Calculated properties

Calculations on hexagonal tungsten phosphide (WP) in P6̄m2 with DFT-r2SCAN yield a cell volume V of 28.94 Å³ and a number of formula units Z of 1.
With r²SCAN+rVV10, we obtain for cubic TaTl₃Po₄ in I4̄3m a cell volume V (16 atoms) of 594.1 Å³.
With PET-OMat-S (machine-learned potential), we obtain for ThGeO4 in I41/a a cell volume V of 312.6 Å³ and a number of atoms in the cell of 24.
Calculations on Sr3PbTe4 in Pmmm with PET-MAD-S 1.6 (machine-learned potential) yield a cell volume V (8 atoms) of 294.1 Å³.
Calculations on Mo3Rh in Pm-3n with DFT-r2SCAN yield a cell volume V (8 atoms) of 122.0 Å³ and a volume per atom of 15.26 Å³.
With r²SCAN+rVV10, we obtain for triclinic C₁₇H₁₉MnO₂ in P1̄ a cell volume V (Z = 2) of 670.8 Å³ and a volume per atom of 8.600 Å³.
With rev-vdW-DF2, we obtain for monoclinic TiReSe₂Te₂ in C2/m a cell volume V (24 atoms) of 556.7 Å³.
With HISS, we obtain for tetragonal ZrNbMo₂Cr₄C₄ in I4mm a cell volume V of 268.4 Å³ and a number of formula units Z of 2.